At the HSE level, LaSO5H in P2_1/c shows a calculated minimum direct energy gap of 7.45 eV and a calculated E_g^SOC of 7.24 eV. Experiment gives it an optical gap of 5.18 eV (powder, direct-gap extrapolation, UV-vis absorption). According to HSE, NiY2GeO6 in P2_1/c has a calculated minimum direct energy gap of 5.00 eV. At the HSE level, YCeNa2O4 in P2/m shows a calculated minimum direct energy gap of 2.93 eV. At the r²SCAN level, Ti3PbSr4O12 in Cm shows a calculated minimum direct energy gap of 2.54 eV. According to HSE, C13H14Cl2N4OZn in P2/c has a calculated minimum direct energy gap of 4.62 eV and a calculated E_g^SOC of 4.61 eV. At the HSE level, AuPdF6 in P-1 shows a calculated minimum direct energy gap of 2.12 eV. According to HSE, MoFeLaCaO6 in Pc has a calculated minimum direct energy gap of 1.27 eV. At the HSE level, NiNb3(PO4)6 in P1 shows a calculated minimum direct energy gap of 2.06 eV. According to HSE, α-AlCaF5 in C2/c has a calculated minimum direct energy gap of 9.63 eV and a calculated E_g^SOC of 9.63 eV. At the HSE level, Ga2TeSeS in Cc shows a calculated minimum direct energy gap of 2.30 eV. According to HSE, C11H10CuN4O5 in P-1 has a calculated minimum direct energy gap of 3.69 eV. According to HSE, AlAg3S3 in P2_1/c has a calculated minimum direct energy gap of 1.80 eV and a calculated E_g^SOC of 1.45 eV. According to HSE, C12H24Br2FeN24O6 in P-1 has a calculated minimum direct energy gap of 1.91 eV and a calculated E_g^SOC of 1.90 eV. According to GW (G0W0@r2SCAN), antifluorite K2S has a calculated minimum direct energy gap of 4.53 eV, a quasiparticle residue at the top of the valence band of 0.76 and a Z factor at the conduction band edge of 0.84. At the HSE level, Fr2RbTaTe4 in I-42m shows a calculated minimum direct energy gap of 2.13 eV, a calculated E_g^SOC of 1.97 eV and a calculated minimum direct band gap with spin-orbit coupling of 1.97 eV. At the GW (G0W0@r2SCAN) level, BaC2O4·H2O in C2/m shows a calculated minimum direct energy gap of 6.91 eV, a quasiparticle residue at the top of the valence band of 0.81, a Z factor at the conduction band edge of 0.83, a calculated E_g^SOC of 6.71 eV and a calculated minimum direct band gap with spin-orbit coupling of 6.91 eV.